First-principles data

rhombohedral FLaO / r2SCAN / upper limit of the phonon spectrum 531 cm^-1 / ω<sub>LO</sub>,max at Γ 531 cm^-1 / centroid of the phonon DOS 252 cm^-1 / Debye characteristic temperature from the first moment of the phonon spectrum 484 K / widest gap in the phonon density of states 0 cm^-1 / zero-point energy 47.0 meV/atom
monoclinic Sn<sub>2</sub>Sr<sub>8</sub>Zn [C2/m, no. 12] / r2SCAN / magnitude of the Zn spin magnetic moment with spin-orbit coupling 0.19 μ_B / total spin magnetic moment with spin-orbit coupling 1.53 μB per formula unit
monoclinic Pd<sub>5</sub>Se [C2/m, no. 12] / r2SCAN / ω<sub>p</sub> 4.06 eV / root-mean-square Fermi velocity 3.45 ×10⁵ m/s / λ × ρ<sub>0</sub> 11.8 ×10⁻¹⁶ Ω m² / lowest Drude plasma frequency 3.53 eV / ω<sub>p</sub>,max 4.40 eV / ρλ product along the best axis 10.1 ×10⁻¹⁶ Ω m²
CsKMg2BiSb [Aem2] / GW (G₀W₀@r²SCAN) / calculated bandgap 1.35 eV
ScIn(BO3)2 [R-3] / derived from HSE06, and from the study of self-trapping (r²SCAN, with the carrier's self-interaction removed), with any spin-orbit correction / calculated energy gap, corrected for any spin-orbit coupling, minus the depth of the self-trapped hole (STH) state measured from the VBM 4.26 eV
Sr2PdMoO6 [C2/m] / r2SCAN / effective mass of electrons at an angle of 11° to the crystallographic c axis 0.47 m_0 / m<sub>e</sub>* along b 0.55 m_0 / m<sub>n</sub>* at 11° to the bc-plane normal 5.6 m_0
Co2(OH)3Cl [C2/m], at 300 K / r²SCAN+U / 100 × F<sub>cubic</sub>/F<sub>harmonic</sub> at classical thermal displacements 19
EuPd(IO3)4 [P1] / r2SCAN / magnetic moment at the Eu site 6.55 μ_B / magnetic moment at the Pd site 0.16 μ_B
SrBiO2Br [Cmcm], F on O's site / r²SCAN with HSE06 band edges (remark: further charges may be stable) / FWHM at room temperature of the luminescence from hole capture by a centre of charge 0 0.65 eV
In3(PO4)2 [I-43d] / r2SCAN / Frohlich constant for electrons 6.21 / Fröhlich electron-phonon coupling parameter for holes 7.46 / mean energy of the longitudinal polar phonons 34 meV
chalcopyrite In<sub>0.5</sub>Ga<sub>0.5</sub>P, neutral missing gallium atom, Ga-rich / r2SCAN (remark: ends as P on Ga's site beside a vacancy of P) / defect formation energy (no ionic relaxation) 4.87 eV / change in total magnetic moment 1 μ_B
rhombohedral MnNp<sub>3</sub>Rb<sub>2</sub>S<sub>8</sub> [R3m, no. 160] / r²SCAN+rVV10 / m* of holes parallel to the (001) plane 2.4 m_0 / hole effective mass along c 14 m_0
monoclinic MoS<sub>6</sub>SnW [Cm, no. 8] / HSE06+D3 / volume 19.7 Å³ per atom
rhombohedral HgIn<sub>4</sub>P<sub>4</sub>S [R3m, no. 160], free carriers (electrons) / HSE06 + spin-orbit coupling / maximum power factor divided by relaxation time at room temperature 1.2 ×10¹⁰ W/(m K² s) / maximum power factor divided by relaxation time at 600 K 3.2 ×10¹⁰ W/(m K² s) / maximum power factor divided by relaxation time at 900 K 5.7 ×10¹⁰ W/(m K² s)
cubic BaPPt [P2<sub>1</sub>3, no. 198] / r2SCAN / N(E<sub>F</sub>) with SOC 0.29 per eV per atom
hexagonal AsC<sub>3</sub>Hf<sub>4</sub> [P6<sub>3</sub>/mmc, no. 194] / r2SCAN / elastic constant C<sub>11</sub> 391 GPa / elastic constant C<sub>12</sub> 104 GPa / elastic constant C<sub>13</sub> 125 GPa / elastic constant C<sub>33</sub> 393 GPa / elastic constant C<sub>44</sub> 172 GPa